Calculated properties

We ran r2SCAN+rVV10 on NaLiTcBr6 (P-31c, No. 163) and found that its magnetic moment is 0.00 μB/atom.
We ran r²SCAN on HfPdGa (P-62m) and found that its bulk modulus is 158 GPa.
We ran r2SCANh on Mg3ZnSi3As6Se (R3, No. 146) and found that its calculated least direct gap is 2.51 eV, its calculated band gap with spin-orbit coupling is 2.41 eV, its density is 3.85 g/cm³ and its energy above competing phases is 31 meV/atom.
When Na3InSb2 (P21/c, No. 14) is calculated with r2SCAN+rVV10, the mean Bader basin volume (Na) is 10.8 Å³, the mean Bader basin volume (In) is 27.5 Å³ and the mean Bader basin volume (Sb) is 54.2 Å³.